First-principles data

CdAg2SiS3Se (Cm)
functional: r2SCAN
cell volume V (16 atoms): 368.7 Å³

B2 TiNi (Pm-3m)
functional: r2SCAN
conventional cell volume: 26.80 Å³
number of formula units Z: 1
volume per atom: 13.40 Å³

AlFe2Ge (Fm-3m)
functional: SevenNet-0 (machine-learned potential)
volume of the conventional unit cell: 187.7 Å³
number of atoms in the cell: 16

InGa2Zr (P4/mmm)
functional: HSE06
unit cell volume (4 atoms): 75.80 Å³

SrAu2SnS4 (I222)
functional: r²SCAN0
unit cell volume (16 atoms): 412.9 Å³

TiZnCu2S2Se2 (Fmm2)
functional: HSE06
conventional cell volume: 662.8 Å³
number of atoms in the cell: 32

Sn4Cu2Ag (C2/m)
functional: HISS
volume of the conventional unit cell: 295.3 Å³
number of atoms in the cell: 14

Cd4CuO5 (I4/m)
functional: r2SCAN
unit cell volume (20 atoms): 249.6 Å³